r²SCAN predicts that LiAsO3 (C2/c) has a volume of the unit cell (Z = 8) of 463.6 Å³ and a volume per atom of 11.59 Å³.
GGA-PBE predicts that Pb$_3$Si$_2$C$_3$ (Amm2, No. 38) has a volume of the conventional unit cell of 337.7 Å³, a number of atoms in the cell of 16 and a volume per atom of 21.11 Å³.
r²SCAN gives Ni$_2$Cu$_3$Al$_3$ intermetallic (P4mm, No. 99) a conventional cell volume of 98.04 Å³ and a number of atoms in the cell of 8.
r²SCAN predicts that FePtNi14 (Amm2) has a unit-cell volume of 352.8 Å³ and a number of atoms in the cell of 32.
r²SCAN gives HoCo4B4 (P42/nmc) a volume of the conventional unit cell of 171.4 Å³ and a number of formula units Z of 2.
GGA-PBEsol predicts that the niobium vanadium oxide Nb$_7$VO$_{20}$ (Immm, No. 71) has a conventional cell volume of 1551 Å³ and a number of atoms in the cell of 112.
r²SCAN+U predicts that rhombohedral CrVMo2O6 (R3) has a volume of the conventional unit cell (hexagonal axes, Z = 3) of 328.5 Å³.
SCAN predicts that rock-salt AlP (Fm-3m, No. 225) has a conventional cell volume (Z = 4) of 127.4 Å³.